formula & functional & remark & Cahill-Pohl lower limit to the thermal conductivity at 300 K [W/m-K] & high-temperature limit of the Cahill-Pohl minimum thermal conductivity [W/m-K] & longitudinal speed of sound [km s⁻¹] & S-wave velocity [km s⁻¹] \\
\hline
amorphous In18Ga11.1W6.8O64.1 & r2SCAN+rVV10 & a learned potential made the glass & 0.82 & 0.90 & 4.45 & 2.29 \\
amorphous Hf–Al–Si–Zr–O–N (16.3 at.% Hf, 10.8 at.% Al, 6.3 at.% Si, 3.7 at.% Zr, 50.9 at.% O and 11.9 at.% N) & r2SCAN+rVV10 & a learned potential made the glass & 1.0 & 1.2 & 5.39 & 2.88 \\